Computed values

[r2SCAN+U+rVV10] YCoTiI7 [C2/m]: theoretical density = 5.03 g/cc, E_hull (compound itself excluded from the hull) = 57 meV atom⁻¹
[r²SCAN] Ba₂Rh₂Cu [Immm]: zz component of the Cu electric-field-gradient tensor in its principal axis system = 3.50 ×10²¹ V/m², (Vxx − Vyy)/Vzz at the Cu site = 0.97, Cu quadrupolar coupling magnitude = 18.6 MHz, highest nuclear quadrupole resonance frequency of copper = 10.6 MHz
[r2SCAN+U] Mg₂VO₂(BO₃) [Pbam]: shear modulus = 95.1 GPa, Young's modulus = 241 GPa, Poisson's ratio ν = 0.27, theoretical density = 3.70 g/cc, bulk modulus = 170 GPa, universal anisotropic index = 0.86
[r²SCAN] Ca₄HoO(BO₃)₃ [Cm] (remark: signs depend on the cell's orientation): linear electro-optic coefficient r62 = -1.43 pm/V, linear electro-optic coefficient r33 = 1.03 pm/V, linear electro-optic coefficient r21 = -1.02 pm/V, linear electro-optic coefficient r42 = -0.97 pm/V, linear electro-optic coefficient r31 = 0.95 pm/V, linear electro-optic coefficient r11 = 0.93 pm/V
[r2SCAN+rVV10] Ba₃As₂O₈ (0001) deposited on BaHfN₂ (001): work of interfacial separation = 0.61 J/m2, shortest nearest-neighbor distance across the interface = 2.85 Å, interfacial dipole shift = -0.53 eV
[GGA-PBEsol] Co₄Pt₃Mn₂ [C2/m], -1.2% (001) biaxial strain: average DOS within approximately ±0.2 eV of the Fermi level = 1.391 states/eV per atom, spin polarization P close to the Fermi level = -9.43 %, largest local spin magnetic moment μ_spin = 2.877 μB, strain energy = 2.532 meV atom⁻¹, avg. in-plane stress (+ = tension) = -2.661 GPa
[r2SCAN+rVV10] antiperovskite Ba₃SnO [Pm3̄m]: net magnetization = 0.00 Bohr magnetons per atom
[r²SCAN] Mg3Y6Cu2Ni [Cmmm], -1% biaxial strain in the (010) plane: lowest zone-centre optic mode frequency (negative when imaginary) = 67.49 cm^-1